## P3₁21 GeO₂(101̄1) on an I23 Bi₁₂GeO₂₀(100) substrate
r2SCAN+rVV10 results
minimum atom–atom distance between film and substrate: 1.73 angstrom

## Pmn2₁ TaIrTe₄(001) on a P4̄m2 AlGaAs₂(100) [zincblende (110)] substrate
r2SCAN+rVV10 results
minimum atom–atom distance between film and substrate: 3.26 angstrom
interface dipole potential: -0.15 eV

## P6₃/mmc Cr₂AlC(0001) on a P4̄m2 Si₃Ge(110) [diamond structure (100)] substrate
r2SCAN+rVV10 results
minimum atom–atom distance between film and substrate: 2.29 angstrom
interface dipole potential: 0.12 eV

## P6₃/mmc Tm(0001) on a R3̄ MgPSe₃(0001) substrate
r2SCAN+rVV10 results
minimum atom–atom distance between film and substrate: 2.59 angstrom
interface dipole potential: -1.77 eV